Computed values

4H-silicon carbide (space group P6_3mc, no. 186), O at an interstitial site by HSE06 hybrid DFT -> metastable charge-state transition level (2-/-) referenced to the VBM 1.64 eV, metastable charge-state transition level (2-/-) under the CBM 1.50 eV
baddeleyite (zirconium dioxide), Ga–Sc defect pair (Ga_Zr–Sc_Zr) by HSE06 hybrid DFT -> metastable charge-state transition level (2-/-) referenced to the VBM 1.09 eV, metastable charge-state transition level (2-/-) under the CBM 4.11 eV
beta-gallium(III) oxide, vacant Ga site by r2SCAN meta-GGA (remark: v_Ga can rearrange into a lower defect) -> metastable charge-state transition level (-/0) referenced to the VBM 0.44 eV
monoclinic hafnia (space group P2_1/c, no. 14), Sn–N defect pair (Sn_Hf–N_i) by HSE06 hybrid DFT -> metastable charge-state transition level (3+/4+) referenced to the VBM 0.18 eV, metastable charge-state transition level (3+/4+) under the CBM 5.51 eV, metastable charge-state transition level (2-/-) referenced to the VBM 4.58 eV, metastable charge-state transition level (2-/-) under the CBM 1.10 eV, metastable charge-state transition level (3-/2-) referenced to the VBM 3.08 eV, metastable charge-state transition level (3-/2-) under the CBM 2.60 eV